Computed values

- CaSeO3 [P21/c]: HSE06+BSE binding energy of the lowest zero-momentum exciton 1.210 eV, optical gap (lowest bright exciton) 4.753 eV, refractive index at 589 nm including excitonic effects 1.968
- ZrNi₁₅Si₄ [P4/mmm]: r²SCAN N(EF) 0.46 per eV per atom
- ordered Ga₀.₇₅Al₀.₂₅P₀.₂₅As₀.₇₅ [P3m1], (0001) biaxial strain, ε = +2%: HSE06 theoretical energy band gap 1.3 eV
- scandium orthoaluminate [P2₁/m], (010) facet, 6.5 Å thick layer: r2SCAN+rVV10 surface electron affinity χ 1.6 eV